Computed values

r2SCAN meta-GGA run on orthorhombic AuAl in Pnma finished: magnetic moment = 0.00 μB per formula unit
r2SCAN+U run on tetragonal K2FeAlO4 in I-4 finished: magnetic moment = 0.00 μB per formula unit
r2SCAN meta-GGA run on orthorhombic VNi2Rh5 in Fmm2 finished: magnetic moment = 3.09 μB per formula unit
r2SCAN meta-GGA run on tetragonal SmAu4In2 in I4/mmm (remark: 4f moments left out) finished: magnetic moment = 0.00 μB per formula unit
r2SCAN meta-GGA run on hexagonal Zr6FeAl2 in P-62m finished: magnetic moment = 0.00 μB per formula unit
r2SCAN meta-GGA run on monoclinic HfZrO3S in P21/c finished: magnetic moment = 0.00 μB per formula unit
r2SCAN meta-GGA run on rhombohedral ZnF3 in R-3c finished: magnetic moment = 1.0 μB per formula unit
SCAN run on trigonal La3GdO6 in P3m1 (remark: other calculations of this phase find no net moment) finished: magnetic moment = 7.0 μB per formula unit
r2SCAN+rVV10 run on monoclinic ScHfZrCl7 in C2 finished: magnetic moment = 0.00 μB per formula unit
r2SCAN+rVV10 run on Li2Mn3S4 in Pban finished: magnetic moment = 0.00 μB per formula unit
r2SCANh run on Ra2AcBiO6 in R3 finished: magnetic moment = 0.00 μB per formula unit
r2SCAN+rVV10 run on LiOH in P4mm finished: magnetic moment = 0.00 μB per formula unit
r2SCAN meta-GGA run on CaTiH5 in Imma (remark: another spin order may be lower) finished: magnetic moment = 1.00 μB per formula unit
r2SCAN meta-GGA run on tetragonal Rh5Ni2 in I4/mmm finished: magnetic moment = 2.52 μB per formula unit
HSE06+D3 run on rhombohedral AlS in R3m finished: magnetic moment = 0.00 μB per formula unit
r2SCAN meta-GGA run on LaIrO4 in P21/c finished: magnetic moment = 0.00 μB per formula unit
r2SCAN meta-GGA run on tetragonal RhCo3Ni2Cu6 in I4/mmm (remark: another spin order may be lower) finished: magnetic moment = 8.31 μB per formula unit
r2SCAN meta-GGA run on cubic LaS in Pm-3m finished: magnetic moment = 0.6 μB per formula unit
GGA-PBE run on orthorhombic MnFe2Pd3 in Pmmm (remark: another spin order may be lower) finished: magnetic moment = 10.61 μB per formula unit
DFT-LDA run on tetragonal PtPd3Ni4 in I4/mmm finished: magnetic moment = 3.67 μB per formula unit
r2SCAN meta-GGA run on rhombohedral Sc3Mg8 in R-3m finished: magnetic moment = 0.00 μB per formula unit
r2SCAN meta-GGA run on MnPt6Ge in P4/mmm finished: magnetic moment = 0.00 μB per formula unit
r2SCAN meta-GGA run on hexagonal Sc6Sb2P in P-62m finished: magnetic moment = 2.05 μB per formula unit
r2SCAN+U run on monoclinic Fe2F7 in P21 finished: magnetic moment = 0.00 μB per formula unit
r2SCAN meta-GGA run on rhombohedral Sc4P3 in R-3m finished: magnetic moment = 0.00 μB per formula unit
PBEsol+SOC run on tetragonal Mg2MnCoNi4N2 in I4/mmm (remark: not the ground state) finished: magnetic moment = 4.20 μB per formula unit
HISS run on monoclinic Mn6ZnSn in Pm (remark: doubtful: the cells may be in different spin or electronic states, so their differences needn't come from the stated change; another spin order may be lower) finished: magnetic moment = 1.04 μB per formula unit
r2SCAN meta-GGA run on orthorhombic DyLuNi2Ga4 in Amm2 (remark: not the ground state) finished: magnetic moment = 4.96 μB per formula unit
HSEsol run on M-YNbO4 finished: magnetic moment = 0.00 μB per formula unit
r2SCAN meta-GGA run on SrNb5O13 in Pbcm finished: magnetic moment = 0.98 μB per formula unit
r2SCAN+rVV10 run on monoclinic Cs2Te2S in Cc finished: magnetic moment = 0.00 μB per formula unit
SCAN run on tetragonal MnPt3 in P4/mmm (remark: not the ground state) finished: magnetic moment = 0.00 μB per formula unit